At the MACE-MPA-0 (machine-learned potential) level, tetragonal Cd2TeSe (P-4m2, No. 115) shows a volume of the conventional unit cell of 133.4 Å³ and a number of formula units Z of 1.
At the MACE-MPA-0 (machine-learned potential) level, Fe2Al (P-3m1) shows a volume of the conventional unit cell of 37.25 Å³ and a number of formula units Z of 1.
According to PBEsol, monoclinic PbInAg7Au (Pm, No. 6) has a conventional cell volume of 186.2 Å³ and a number of formula units Z of 1.
According to AM05, B2 GaRu has a unit cell volume of 26.62 Å³, a number of formula units Z of 1 and a volume per atom of 13.31 Å³.
According to r2SCAN+rVV10, tetragonal Sn2KBr5 (I4/mcm, No. 140) has a unit-cell volume (32 atoms) of 985.0 Å³ and a volume per atom of 30.78 Å³.
At the BEEF-vdW level, MnTe2 (P-3m1) shows a cell volume (Z = 1) of 82.36 Å³.
According to PET-OMat-S (machine-learned potential), triclinic B6AsP3Sb2 (P1, No. 1) has a unit-cell volume of 168.7 Å³ and a number of formula units Z of 1.
According to r2SCAN, BaRuCoO5 (C2/c) (remark: doubtful) has a unit cell volume (32 atoms) of 436.6 Å³ and a volume per atom of 13.64 Å³.